| Crystal | Symmetry | Case | Functional | Remark | Sommerfeld parameter γ [mJ/(mol K²)] |
|---|---|---|---|---|---|
| Ta2Co3Al3 intermetallic | No. 99 | - | PBEsol+DMFT | - | 18.264 |
| manganese nitride (MnN) | No. 87 | - | PBEsol+DMFT | - | 5.200 |
| hafnium niobium oxide (HfNb3O8) | No. 166 | (0001) in-plane biaxial strain of +2%, no out-of-plane cell relaxation | PBEsol+DMFT | - | 50.36 |
| palladium bismuth telluride (Pd2BiTe) | No. 187 | - | PBEsol+DMFT | - | 4.192 |
| CoPt4Ni4 intermetallic | No. 139 | - | PBEsol+DMFT | - | 130.41 |
| Nb3WCN2 | Imm2 | - | PBEsol+DMFT | - | 6.447 |
| HfNbCS | P63mc | - | PBEsol+DMFT | - | 3.616 |
| ordered Zr0.5Ti0.5Te3 | No. 6 | - | PBEsol+DMFT | - | 2.716 |
| PdAu2Zn intermetallic | No. 119 | - | PBEsol+DMFT | - | 2.240 |
| RuNi intermetallic | No. 129 | - | PBEsol+DMFT | - | 8.480 |
| Nb4W2CoNi intermetallic | No. 166 | +2% (0001) biaxial strain | PBEsol+DMFT | doubtful: differences from other cells or methods may come from unequal k-meshes, smearings or other settings | 30.184 |
| VMn2Zn intermetallic | No. 123 | - | PBEsol+DMFT | - | 56.28 |
| Hf2ZrTa3Mn6 intermetallic | No. 65 | - | PBEsol+DMFT | - | 34.33 |
| ZrTiNbN3 | C2/c | (010) surface, 4.7 Å film | PBEsol+DMFT | - | 8.436 |
| Hf5Pd | P4/mmm | - | PBEsol+DMFT | - | 13.086 |
| cesium nickel hydride (CsNiH) | No. 63 | in the FrNiH lattice | PBEsol+DMFT | - | 4.317 |
| Co3Ga2 intermetallic | No. 123 | (110)-oriented surface, slab thickness = 4.0 Å | PBEsol+DMFT | - | 114.00 |
| RuO2 | P42/mnm | (110) surface, 6.3 Å film | PBEsol+DMFT | - | 11.958 |
| barium copper gold oxide (Ba2CuAuO4) | No. 123 | (100) in-plane biaxial strain of -3%, no out-of-plane cell relaxation | PBEsol+DMFT | - | 19.344 |
| RuCoRh intermetallic | No. 25 | - | PBEsol+DMFT | - | 17.499 |
| Co6BSn2 | Fm-3m | (111) surface, 12.9 Å film | PBEsol+DMFT | - | 68.301 |
| B19 RhMo | No. 51 | - | PBEsol+DMFT | - | 3.944 |
| MoRu3Co2 | P-6m2 | - | PBEsol+DMFT | - | 39.624 |
| WPtNi2 intermetallic | No. 119 | - | PBEsol+DMFT | - | 7.016 |